Crystal & Space group & System & Functional & Remark & Result \\
\hline
Ni3Pt & Cmmm & - & r2SCAN meta-GGA & - & mean Bader basin volume (Ni) 10.3 Å³; mean Bader basin volume (Pt) 16.5 Å³ \\
Hf6Co16Si7 & Fm-3m & (110) surface, ending in half a plane of Co over 2 Hf & r2SCAN meta-GGA & - & work function 4.28 eV \\
CdAsP & I212121 & temperature: 600, bands: hse06, carriers: electrons, doping: 19 & r²SCAN's bands fitted to HSE06's (with spin-orbit coupling) & - & band gap of the bands used, in HSE06 with spin-orbit coupling 1.17 eV \\
Fe3Sn & P63/mmc & under biaxial strain of +1% in the (10-10) plane, other dimensions fixed & PET-OMat-S (machine-learned potential) & - & energy relative to the unstrained cell 2.229 meV/atom; mean in-plane stress, positive in tension 2.463 GPa \\
Cu2MgSiS4 & I-42m & Si_Mg & HSE06 hybrid DFT & - & transition level above valence band (+2/+1) 0.90 eV; transition level below conduction band (+2/+1) 2.07 eV; transition level above valence band (+1/0) 1.00 eV; transition level below conduction band (+1/0) 1.98 eV; transition level above valence band (0/-1) 2.45 eV; transition level below conduction band (0/-1) 0.52 eV \\
BiSe2 (bismuth diselenide) & C2/m & - & r²SCAN+rVV10 & - & rms displacement along one axis at 298 K (Bi) 0.131 Å; rms displacement along one axis at 298 K (Se) 0.127 Å \\
ScZr2Ir4Zn & R-3m & - & r2SCAN meta-GGA & - & mean Bader basin volume (Sc) 9.2 Å³; mean Bader basin volume (Zr) 11.9 Å³; mean Bader basin volume (Ir) 21.9 Å³; mean Bader basin volume (Zn) 11.7 Å³ \\
O-In glass (40 at.% In, balance O) & - & Mo_In, site-averaged, EF at the VBM, referenced to bcc Mo and tetragonal In & r2SCAN meta-GGA & the same calculation in HSE06 failed its lab check; a learned potential made the glass & formation energy (charge +3) -5.17 eV; formation energy (charge +2) -3.84 eV \\
O-Hf glass (33.3 at.% Hf, balance O) & - & Al_Hf, average over sites & HSE06 hybrid DFT & this method missed its lab check; a learned potential made the glass; only 1 of 6 sites gave a value & vertical level above valence band (charge -1 to 0) 0.03 eV; vertical level below conduction band (charge -1 to 0) 5.58 eV \\
Ca6HfO8 & Fm-3m & V_Ca & r²SCAN with HSE06 band edges & - & emission width at 300 K (electron capture at charge -1) 0.65 eV \\
Y2Au on a Ge(111) substrate & - & - & r²SCAN with HSE06 band edges & this method failed its lab check & electron barrier 0.62 eV; hole barrier 0.04 eV \\
CaCoSi2 & P21/m & - & r2SCAN meta-GGA & - & formation energy -0.53 eV/atom \\
ZrTaOs & Imma & - & r2SCAN meta-GGA & - & bulk modulus 216 GPa \\
K2Ag4S3 & C2/m & S_i, at the allowed chemical potentials that minimize its formation energy & r²SCAN with HSE06 band edges & further charges may be stable & formation energy with Fermi level in mid gap 0.87 eV \\
CsKThBr6 & P-31c & - & r²SCAN+rVV10 & - & hole mass (in the ab plane) 17 m_e; hole mass (along c) 6.5 m_e \\
Hf & P6/mmm & - & r2SCAN meta-GGA & - & interband ε2 (3 eV) 17; interband ε2 (5 eV) 7.9 \\